Calculated properties

orthorhombic RaY2NiO5 (Immm)
functional: DFT-HSE06
remark: without scattering by spins
phonon thermal conductivity along a at 300 K from the BTE with HSE06 force constants: 4.05 W/mK
κL along b at 300 K (BTE, HSE06): 3.44 W/mK
HSE06 κph(300 K) along the crystallographic c axis from the Peierls–Boltzmann equation: 2.69 W/mK
directionally averaged lattice thermal conductivity κL of the isotopically pure crystal at 300 K from the HSE06 phonon BTE: 3.40 W/mK
highest principal lattice thermal conductivity at 300 K from the Peierls–Boltzmann equation with the HSE06 hybrid functional: 4.05 W/mK

trigonal GaGeO3 (P-31m)
functional: DFT-HSE06
phonon thermal conductivity along a at 300 K from the BTE with HSE06 force constants: 28.73 W/mK
κL along b at 300 K (BTE, HSE06): 28.73 W/mK
HSE06 κph(300 K) along the crystallographic c axis from the Peierls–Boltzmann equation: 20.32 W/mK
Λ at κ_cum/κL = 0.5 (HSE06 phonon BTE, 300 K): 188.0 nm
directionally averaged lattice thermal conductivity κL of the isotopically pure crystal at 300 K from the HSE06 phonon BTE: 26.43 W/mK
Γ_4ph/Γ_total of heat-carrying modes (300 K, BTE, HSE06): 3.0 %